Compound, Space group, Case, Theory, Result
monoclinic Au₇In₂SnSb₂, #12, -, DFT (r2SCAN), electron occupation of the 5s subshell per tin atom 1.7; DOS-weighted average of E − EF over occupied Sn 5s states -7.24 eV; electron occupation of the 5p subshell per tin atom 2.8; DOS-weighted average of E − EF over occupied Sn 5p states -4.07 eV; electron occupation of the 5s subshell per antimony atom 1.8; DOS-weighted average of E − EF over occupied Sb 5s states -9.19 eV
trigonal MnGeTeO₆, #163, -, HSE06+D3, ΔHf -1.56 eV/atom
trigonal Ti₃TaZn₂C₂, #156, -, DFT (LDA), electronic DOS in a window of about ±0.2 eV centered on the Fermi energy 0.650 states/eV per atom
monoclinic PbGe₂Te₃, #8, +2% biaxial strain in the (001) plane, DFT (r2SCAN), calculated energy band gap 0.62 eV